Simulation summary

r2SCAN gives orthorhombic HfRhGa4 in Cmcm an average interband ε₂ between 800 and 2500 nm of 38.